Computed values

At the r2SCAN+rVV10 level, Na2CaHg (P4mm) shows a solar absorptivity of a planar surface of 17 %, a negative of the ratio of the real to the imaginary part of the permittivity at 555 nm of 3.03, a power reflection coefficient at 555 nm of 82 %, a luminous transmittance in daylight (10 nm film) of 65 %, a polarization-dependent reflectance difference (555 nm) of 2 points and a median-to-maximum ratio of the plasma frequencies along the three principal axes of 0.90.
According to r2SCAN, LiMgPt2Sb2 (R3m) has a solar absorptivity of a planar surface of 29 %, a negative of the ratio of the real to the imaginary part of the permittivity at 633 nm of 2.80, a power reflection coefficient at 633 nm of 81 % and a luminous transmittance in daylight (10 nm film) of 71 %.
At the r2SCAN+rVV10 level, Na2PdSn3 (P4/mmm) shows a solar absorptivity of a planar surface of 38 %, a negative of the ratio of the real to the imaginary part of the permittivity at 633 nm of 0.37, a power reflection coefficient at 633 nm of 62 %, a luminous transmittance in daylight (10 nm film) of 29 % and a polarization-dependent reflectance difference (633 nm) of 26 points.
At the r2SCAN level, Ti3SiC2 (P6_3/mmc) shows a solar absorptivity of a planar surface of 46 %, a negative of the ratio of the real to the imaginary part of the permittivity at 633 nm of 0.00, a power reflection coefficient at 633 nm of 52 %, a luminous transmittance in daylight (10 nm film) of 22 %, a polarization-dependent reflectance difference (633 nm) of 1 points and a median-to-maximum ratio of the plasma frequencies along the three principal axes of 1.
At the r2SCAN+rVV10 level, KTh2Sb4Te2 (I4/mmm) shows a solar absorptivity of a planar surface of 51 %, a negative of the ratio of the real to the imaginary part of the permittivity at 633 nm of 0.00 and a power reflection coefficient at 633 nm of 45 %.
According to r2SCAN+rVV10, AlB2-type TiB2 (P6/mmm) has a solar absorptivity of a planar surface of 42 %, a negative of the ratio of the real to the imaginary part of the permittivity at 633 nm of 0.00, a power reflection coefficient at 633 nm of 57 % and a polarization-dependent reflectance difference (633 nm) of 0 points.
At the r2SCAN level, LuPdIn (P-62m) shows a solar absorptivity of a planar surface of 43 %, a negative of the ratio of the real to the imaginary part of the permittivity at 633 nm of 0.12, a power reflection coefficient at 633 nm of 54 % and a luminous transmittance in daylight (10 nm film) of 27 %.
At the r2SCAN+rVV10 level, PbNb2CCl2 (P-3m1) shows a solar absorptivity of a planar surface of 46 %, a negative of the ratio of the real to the imaginary part of the permittivity at 633 nm of 0.23 and a power reflection coefficient at 633 nm of 56 %.
At the r2SCAN level, MgGe2 (Cmcm) shows a solar absorptivity of a planar surface of 22 %, a negative of the ratio of the real to the imaginary part of the permittivity at 300 nm of 1.13, a power reflection coefficient at 300 nm of 69 %, a luminous transmittance in daylight (10 nm film) of 19 %, a polarization-dependent reflectance difference (300 nm) of 11 points and a median-to-maximum ratio of the plasma frequencies along the three principal axes of 0.94.
According to r2SCAN, PtGaAl (F-43m) has a solar absorptivity of a planar surface of 19 %, a negative of the ratio of the real to the imaginary part of the permittivity at 633 nm of 3.46, a power reflection coefficient at 633 nm of 88 % and a luminous transmittance in daylight (10 nm film) of 54 %.
According to r2SCAN+rVV10, ThSiS (I4/mmm) has a solar absorptivity of a planar surface of 53 %, a negative of the ratio of the real to the imaginary part of the permittivity at 1064 nm of 0.00, a power reflection coefficient at 1064 nm of 57 %, a luminous transmittance in daylight (10 nm film) of 39 % and a polarization-dependent reflectance difference (1064 nm) of 27 points.
According to r2SCAN, YMgNi (Cmcm) has a solar absorptivity of a planar surface of 35 %, a negative of the ratio of the real to the imaginary part of the permittivity at 633 nm of 0.50, a power reflection coefficient at 633 nm of 65 %, a luminous transmittance in daylight (10 nm film) of 25 %, a polarization-dependent reflectance difference (633 nm) of 2 points and a ⟨ε2^inter⟩ (λ = 800–2500 nm) of 35.5.
According to r2SCAN+rVV10, Zr4NCl6 (P-3m1) has a solar absorptivity of a planar surface of 64 %, a negative of the ratio of the real to the imaginary part of the permittivity at 633 nm of 0.00, a power reflection coefficient at 633 nm of 33 %, a luminous transmittance in daylight (10 nm film) of 37 %, a polarization-dependent reflectance difference (633 nm) of 13 points and a median-to-maximum ratio of the plasma frequencies along the three principal axes of 1.
According to r2SCAN, BaGe2 (P-3m1) has a solar absorptivity of a planar surface of 55 %, a negative of the ratio of the real to the imaginary part of the permittivity at 555 nm of 0.00, a power reflection coefficient at 555 nm of 45 %, a luminous transmittance in daylight (10 nm film) of 26 %, a polarization-dependent reflectance difference (555 nm) of 5 points and a median-to-maximum ratio of the plasma frequencies along the three principal axes of 1.
At the r2SCAN+rVV10 level, ReIn3P2 (P-6m2) shows a solar absorptivity of a planar surface of 31 %, a negative of the ratio of the real to the imaginary part of the permittivity at 633 nm of 0.40 and a power reflection coefficient at 633 nm of 68 %.
According to r2SCAN+rVV10, GeSb (P-3m1) has a solar absorptivity of a planar surface of 9 %, a negative of the ratio of the real to the imaginary part of the permittivity at 633 nm of 2.58, a power reflection coefficient at 633 nm of 90 %, a luminous transmittance in daylight (10 nm film) of 13 %, a polarization-dependent reflectance difference (633 nm) of 1 points and a ⟨ε2^inter⟩ (λ = 800–2500 nm) of 105.6.